DFT results

MoCrAs3 (C2/m) by DFT (r2SCAN) → resistivity times mean free path along worst axis 53.9 ×10⁻¹⁶ Ω m²
LaPtCuGe<sub>2</sub> (P4/nmm, no. 129) by DFT (r2SCAN) → mean interband ε2 from 800 to 2500 nm 24
TaNb14Sb (P4/mmm) by DFT (r2SCAN) → permittivity at 633 nm (ε1) -6.1, permittivity at 633 nm (ε2) 20
La<sub>2</sub>MgGa (Cmcm, no. 63) by DFT (r2SCAN) → elastic constant (C44) 30.0 GPa, elastic constant (C55) 11.0 GPa, elastic constant (C66) 30.9 GPa
Ag<sub>4</sub>B<sub>9</sub>Se<sub>9</sub> (P-1, no. 2) by DFT (r2SCAN) → energy above hull 0.0 meV/atom, cohesive energy 4.31 eV/atom, density 4.53 g/cm³
La<sub>6</sub>N<sub>3</sub>S<sub>4</sub>Cl (Pnma, no. 62) by r2SCAN shifted to the HSE06 gap → computed onset above band gap 0.35 eV, onset of direct absorption at 10 per μm 3.39 eV, direct absorption at 589 nm 0.00 per μm, efficiency of an ideal solar cell 0.5 μm thick by direct absorption 13.8 %
SnSi<sub>2</sub>Ge<sub>3</sub> (Pmm2, no. 25), neutral antisite germanium on the tin sublattice (GeSn) (site 1 of 2), cell size N<sub>atoms</sub> = 24 by hybrid DFT (HSE06) → computed widest gap near the Fermi level 0.555 eV, computed gap between filled and empty levels 0.555 eV
ZrPtGe (F-43m, no. 216) by DFT (r2SCAN) → computed least direct gap 2.15 eV, computed band gap with spin-orbit coupling 1.19 eV